Crystal, Symmetry, lab value, Functional, ΔEf [eV atom⁻¹]
YCeNa2Te4, "P2/m, No. 10", -, r2SCAN+rVV10, -1.6
In2Ni12VNb, "I4/mmm, No. 139", -, GGA-PBEsol, -0.2
Sn3Si4C5, "P3m1, No. 156", -, GGA-PBEsol, 0.8
ZrCa2O4, "Pbam, No. 55", -, r²SCAN, -3.5
CaLa2Y2, R-3m, -, r²SCAN, 0.0
CrV11B8, "P2/m, No. 10", -, r²SCAN, -0.8
RhRuSr2Si2, "P-4m2, No. 115", -, GGA-PBEsol, -0.7
Tl2Te, "C2/c, No. 15", formation enthalpy -92 kJ/mol (298 K), MS2, -0.2
Y2SrS4, "I-42d, No. 122", -, r²SCAN, -2.4
VIrO3, "P-31m, No. 162", -, r²SCAN, -1.8
C4H3BrO4, P-1, -, r2SCAN+rVV10, -0.7
AlGaBa2, "R3m, No. 160", -, PET-OMAD-S (machine-learned potential), -0.3
TiZnCu2O4, "P2/m, No. 10", -, r²SCAN, -1.8
Fe3Ni4, Immm, -, r²SCAN, -0.1
NaMg2(SeO3)2(OH), Pnma, -, r²SCAN, -1.8
Pd2SrAs2, "I4/mmm, No. 139", -, GGA-PBEsol, -0.8